Formula, Space group, Theory, Remark, Result
Ba4Fe4O11, No. 1, r²SCAN+U, -, net magnetic moment 2.67 μB per formula unit
Th4CN3, No. 221, r2SCAN meta-GGA, -, total magnetic moment 0.00 μB per formula unit
TaCrC2, No. 166, DFT (PBE), another spin order may be lower, magnetic moment 1.59 μB per formula unit
Na2InAlS4, No. 82, HSE06+D3, -, net magnetic moment 0.00 μB per formula unit
CaLu2Mg2Ti3O12, I41/acd, r2SCAN meta-GGA, -, total magnetic moment per formula unit 0.00 μ_B
Fe5Co3B8, No. 8, r2SCAN meta-GGA, doubtful; another spin order may be lower, total spin moment 6.13 μB/formula unit
LaIrP, No. 109, r2SCAN meta-GGA, -, magnetic moment 0.00 μB/formula unit
Zn2RhO4, No. 74, r2SCAN meta-GGA, -, net moment per formula unit 1.00 μB
V5Te8, No. 12, r2SCAN meta-GGA, -, magnetic moment per formula unit 9.17 μB
HgGa4As4Se, No. 160, r2SCAN meta-GGA, -, magnetic moment 0.00 μB per formula unit
CuSn2As3, Cc, DFT (PBEsol), -, net magnetic moment 0.00 μB/formula unit
MnFeAs, P-62m, r²SCAN+rVV10, other calculations of this phase find no net moment, magnetic moment 4.80 μB/formula unit